Calculated properties

1. orthorhombic Ru3MoV4 (Pmmm, orthorhombic): r2SCAN electrons per atom (filled shells, V 3d) 3.8, band centre from the Fermi level (filled shells, V 3d) -2.64 eV, electrons per atom (filled shells, Mo 4d) 5.4, band centre from the Fermi level (filled shells, Mo 4d) -2.80 eV, electrons per atom (filled shells, Ru 4d) 7.3, band centre from the Fermi level (filled shells, Ru 4d) -3.52 eV
2. triclinic C24H32CuN4O6 (P-1, triclinic): r²SCAN+rVV10 electrons per atom (filled shells, N 2p) 3.7, band centre from the valence band top (filled shells, N 2p) -5.89 eV, electrons per atom (filled shells, H 1s) 0.7, band centre from the valence band top (filled shells, H 1s) -5.80 eV, electrons per atom (filled shells, Cu 3d) 9.3, band centre from the valence band top (filled shells, Cu 3d) -2.13 eV
3. RbK2AgF6 (P21/c): r2SCAN electrons per atom (filled shells, Rb 4p) 6.0, band centre from the valence band top (filled shells, Rb 4p) -8.09 eV, electrons per atom (filled shells, K 3p) 6.0, band centre from the valence band top (filled shells, K 3p) -10.74 eV, electrons per atom (filled shells, Ag 4d) 8.9, band centre from the valence band top (filled shells, Ag 4d) -3.51 eV
4. orthorhombic Ga2MoHf (Pnma, orthorhombic): r2SCAN electrons per atom (filled shells, Ga 4p) 2.2, band centre from the Fermi level (filled shells, Ga 4p) -3.77 eV
5. hexagonal lanthanum oxyselenide (La2O2Se) (P6_3/mmc, hexagonal): r2SCAN electrons per atom (filled shells, La 5d) 1.3, band centre from the valence band top (filled shells, La 5d) -2.73 eV, electrons per atom (filled shells, La 4f) 0.2, band centre from the valence band top (filled shells, La 4f) -1.92 eV, electrons per atom (filled shells, O 2p) 4.7, band centre from the valence band top (filled shells, O 2p) -2.69 eV
6. Sr2Pd3InSn4 (P-4m2): r2SCAN electrons per atom (filled shells, Pd 4d) 9.4, band centre from the Fermi level (filled shells, Pd 4d) -3.15 eV, electrons per atom (filled shells, In 5s) 1.1, band centre from the Fermi level (filled shells, In 5s) -6.25 eV, electrons per atom (filled shells, In 5p) 2.2, band centre from the Fermi level (filled shells, In 5p) -3.59 eV
7. tetragonal MnZn2SrF8 (I-4, tetragonal): r²SCAN+U electrons per atom (filled shells, Zn 3d) 9.9, band centre from the valence band top (filled shells, Zn 3d) -3.81 eV, electrons per atom (filled shells, Mn 3d) 5.1, band centre from the valence band top (filled shells, Mn 3d) -1.05 eV, electrons per atom (filled shells, F 2p) 5.8, band centre from the valence band top (filled shells, F 2p) -3.17 eV
8. Mg2Ag7In2 (Imm2): r2SCAN electrons per atom (filled shells, Ag 4d) 9.8, band centre from the Fermi level (filled shells, Ag 4d) -5.03 eV, electrons per atom (filled shells, In 5s) 1.5, band centre from the Fermi level (filled shells, In 5s) -5.79 eV, electrons per atom (filled shells, In 5p) 2.9, band centre from the Fermi level (filled shells, In 5p) -2.81 eV
9. monoclinic BiTlSiS4 (P2_1/c, monoclinic): r²SCAN+rVV10 electrons per atom (filled shells, Si 3p) 2.2, electrons per atom (filled shells, S 3p) 4.6, band centre from the valence band top (filled shells, S 3p) -2.09 eV
10. tetragonal V3Mg4LiO12 (I-42d, tetragonal): r2SCAN electrons per atom (filled shells, V 3d) 2.9, band centre from the valence band top (filled shells, V 3d) -3.06 eV, electrons per atom (filled shells, O 2p) 5.0, band centre from the valence band top (filled shells, O 2p) -1.96 eV
11. tetragonal UPaS4 (I4_1/amd, tetragonal): r2SCAN electrons per atom (filled shells, Pa 6d) 2.5, electrons per atom (filled shells, Pa 5f) 1.7, band centre from the Fermi level (filled shells, Pa 5f) -2.26 eV, electrons per atom (filled shells, U 6d) 2.1, electrons per atom (filled shells, U 5f) 3.1, band centre from the Fermi level (filled shells, U 5f) -0.56 eV
12. rhombohedral RhCoLa6 (R-3, rhombohedral): r2SCAN electrons per atom (filled shells, La 5d) 2.1, band centre from the Fermi level (filled shells, La 5d) -1.42 eV, electrons per atom (filled shells, La 4f) 0.1, band centre from the Fermi level (filled shells, La 4f) -1.52 eV, electrons per atom (filled shells, Co 3d) 7.9, band centre from the Fermi level (filled shells, Co 3d) -1.89 eV
13. rhombohedral PbFeZrP3O12 (R3c, rhombohedral): r²SCAN+U electrons per atom (filled shells, Pb 6s) 1.9, band centre from the valence band top (filled shells, Pb 6s) -5.14 eV, electrons per atom (filled shells, Pb 6p) 0.8, band centre from the valence band top (filled shells, Pb 6p) -3.13 eV, electrons per atom (filled shells, Fe 3d) 5.6, band centre from the valence band top (filled shells, Fe 3d) -5.83 eV
14. orthorhombic CoCs2SiO4 (Cmc2_1, orthorhombic): r²SCAN+U electrons per atom (filled shells, Cs 5p) 5.9, band centre from the valence band top (filled shells, Cs 5p) -7.68 eV, electrons per atom (filled shells, Co 3d) 7.2, band centre from the valence band top (filled shells, Co 3d) -2.55 eV, electrons per atom (filled shells, Si 3p) 0.9, band centre from the valence band top (filled shells, Si 3p) -4.25 eV
15. rhombohedral ZnIr2Co (R3m, rhombohedral): r2SCAN electrons per atom (filled shells, Co 3d) 7.6, band centre from the Fermi level (filled shells, Co 3d) -2.89 eV, electrons per atom (filled shells, Ir 5d) 8.1, band centre from the Fermi level (filled shells, Ir 5d) -3.43 eV, electrons per atom (filled shells, Zn 3d) 10, band centre from the Fermi level (filled shells, Zn 3d) -7.63 eV
16. cubic elpasolite cesium sodium yttrium fluoride: r2SCAN electrons per atom (filled shells, Cs 5p) 5.9, band centre from the valence band top (filled shells, Cs 5p) -4.16 eV, electrons per atom (filled shells, Y 4d) 1.0, band centre from the valence band top (filled shells, Y 4d) -1.33 eV, electrons per atom (filled shells, F 2p) 5.7, band centre from the valence band top (filled shells, F 2p) -0.58 eV
17. monoclinic SnGe2O6 (C2/c, monoclinic): r2SCAN electrons per atom (filled shells, Ge 4p) 1.0, band centre from the valence band top (filled shells, Ge 4p) -3.92 eV, electrons per atom (filled shells, O 2p) 5.0, band centre from the valence band top (filled shells, O 2p) -2.19 eV
18. Pt4CuZn5 (P4/mmm): r2SCAN electrons per atom (filled shells, Pt 5d) 9.3, band centre from the Fermi level (filled shells, Pt 5d) -3.47 eV, electrons per atom (filled shells, Cu 3d) 9.8, band centre from the Fermi level (filled shells, Cu 3d) -3.45 eV, electrons per atom (filled shells, Zn 3d) 10, band centre from the Fermi level (filled shells, Zn 3d) -7.54 eV
19. monoclinic PrNO5H2 (P2_1, monoclinic): r²SCAN+rVV10 electrons per atom (filled shells, Pr 5d) 1.1, band centre from the valence band top (filled shells, Pr 5d) -2.42 eV, electrons per atom (filled shells, N 2p) 1.8, band centre from the valence band top (filled shells, N 2p) -7.64 eV, electrons per atom (filled shells, H 1s) 0.3, band centre from the valence band top (filled shells, H 1s) -4.70 eV
20. monoclinic Sb4O5F2 (P2_1/c, monoclinic): r²SCAN+rVV10 electrons per atom (filled shells, Sb 5s) 1.5, band centre from the valence band top (filled shells, Sb 5s) -6.37 eV, electrons per atom (filled shells, Sb 5p) 1.5, band centre from the valence band top (filled shells, Sb 5p) -4.03 eV, electrons per atom (filled shells, O 2p) 5.0, band centre from the valence band top (filled shells, O 2p) -3.73 eV
21. LaNi5Zn7 (Imm2): r2SCAN electrons per atom (filled shells, La 5d) 3.0, band centre from the Fermi level (filled shells, La 5d) -2.88 eV, electrons per atom (filled shells, La 4f) 0.2, band centre from the Fermi level (filled shells, La 4f) -1.97 eV, electrons per atom (filled shells, Ni 3d) 9.0, band centre from the Fermi level (filled shells, Ni 3d) -1.83 eV
22. tetragonal Sn2PdIrSc2Li2 (P-4m2, tetragonal): r2SCAN electrons per atom (filled shells, Sc 3d) 1.9, band centre from the Fermi level (filled shells, Sc 3d) -1.84 eV, electrons per atom (filled shells, Ir 5d) 8.2, band centre from the Fermi level (filled shells, Ir 5d) -2.49 eV, electrons per atom (filled shells, Pd 4d) 9.3, band centre from the Fermi level (filled shells, Pd 4d) -3.44 eV
23. TlIn2Br4 (C2/m): r²SCAN+rVV10 electrons per atom (filled shells, Tl 6s) 2.0, band centre from the valence band top (filled shells, Tl 6s) -4.18 eV, electrons per atom (filled shells, Tl 6p) 0.8, electrons per atom (filled shells, In 5s) 1.7, band centre from the valence band top (filled shells, In 5s) -3.08 eV, electrons per atom (filled shells, In 5p) 1.0
24. orthorhombic GaCuP2Cl4 (Ccce, orthorhombic): r²SCAN+rVV10 electrons per atom (filled shells, Cl 3p) 5.4, band centre from the valence band top (filled shells, Cl 3p) -2.79 eV